Nb<sub>5</sub>Au (space group No. 12) was studied in PET-MAD-S 1.6 (machine-learned potential) (remark: without LO-TO splitting), where its ω<sub>max</sub>(Γ) equals 213 1/cm.
titanium trisulphide (space group No. 11) was studied in rVV10 (remark: without LO-TO splitting), where its ω<sub>max</sub>(Γ) equals 530 1/cm. Experimentally, it has a highest zone-centre phonon of 559 cm⁻¹ (Ag diatomic S-S stretch, Raman).
CsAgHfF<sub>6</sub> (space group No. 149) (shear strain of +6.75% between the [1-100] and [11-20] directions) was studied in r2SCAN meta-GGA (remark: without LO-TO splitting), where its ω<sub>max</sub>(Γ) equals 576 1/cm.
Within r2SCAN+U, FeTaNbO6 (space group P42nm) (remark: has imaginary modes; without LO-TO splitting) is found to have an ω<sub>max</sub>(Γ) of 875 1/cm.
Within rev-vdW-DF2, TaMoN (space group P4/nmm) (remark: without LO-TO splitting) is found to have an ω<sub>max</sub>(Γ) of 601 1/cm.
Within r2SCAN meta-GGA, SnAs<sub>2</sub>O<sub>4</sub> (space group No. 14) (remark: without LO-TO splitting) is found to have an ω<sub>max</sub>(Γ) of 787 1/cm.
Within GGA-PBEsol, YCoAl<sub>2</sub> (space group No. 63) (remark: without LO-TO splitting) is found to have an ω<sub>max</sub>(Γ) of 347 1/cm.
UIr<sub>2</sub>Ge<sub>2</sub> (space group No. 139) (+1% (001) biaxial strain) was studied in CHGNet 0.3.0 (machine-learned potential) (remark: not the ground state; without LO-TO splitting), where its ω<sub>max</sub>(Γ) equals 248 1/cm.